Computed values

Crystal, Symmetry, Theory, Result
Pb₃PtBa, No. 107, vdW-DF-C09, unit cell volume (Z = 2) 296.7 Å³; volume per atom 29.67 Å³
Sn₂GaIn, No. 123, PET-MAD-S 1.6 (machine-learned potential), unit cell volume (4 atoms) 98.41 Å³
PdK₂O₂, No. 71, DFT (r2SCAN), unit cell volume (10 atoms) 160.7 Å³; volume per atom 16.07 Å³
ZrGe2F6, C2/m, r2SCAN+D4, unit cell volume 286.0 Å³; number of formula units Z 2